First-principles data

Within r2SCAN meta-GGA, Li4Tb3BiSe8 (R-3m, no. 166) is found to have an electron DOS mass m_de of 0.96 m₀, a N_c at 300 K of 2.4e+19 per cm³, an energy of the next conduction band above the lowest one of 0.00 eV, a hole mass of 0.71 m₀, a valence band DOS mass of 2.2 m₀ and a hole effective density of states (Nv) at 300 K of 8.3e+19 per cm³.